Calculated properties

Hf$_2$PdNi$_3$Al$_2$ in #115, neutral $\mathrm{Pd_{Ni}}$ center (site 1 of 3), 32-atom simulation cell by PBEsol => N(E) within ~0.4 eV of E$_F$ 0.624 states/eV per atom
RhPd$_4$Pt$_4$ in #8 by r2SCAN+SOC => N(E) within ~0.4 eV of E$_F$ 1.512 states/eV per atom, mixing energy relative to RhPt$_8$ and RhPd$_8$ in the I4/mmm structure -30.25 meV per atom
Pu$_4$SeS$_3$ in #221 by PBEsol => N(E) within ~0.4 eV of E$_F$ 2.850 states/eV per atom, spin polarization P close to the Fermi level 89.05 %, maximum local spin moment 4.900 μB
Ge$_3$Sc$_2$Se$_3$Te$_3$ in #160, under 1 GPa by MS-PBEl => N(E) within ~0.4 eV of E$_F$ 0.204 states/eV per atom